DFT results

DFT-HSE06 predicts that Ge at the Ga position (next to 4 Sb) in trigonal ordered GaAs0.5Sb0.5 (P3m1) (sublattice concentration 1/16) has a calculated E_gap (HOMO-LUMO) of 0.000 eV.
DFT-HSE06 gives Sb4Te3 (R-3m) a calculated E_gap (HOMO-LUMO) of 0.073 eV.